Calculated properties

Formula, Theory, Bandgap at 300 K computed with the r²SCAN functional [eV], experimental value
andalusite (Al2SiO5), r²SCAN, 4.73, "band gap = 9.2 eV (andalusite, 300 K, normal-incidence specular reflectance)"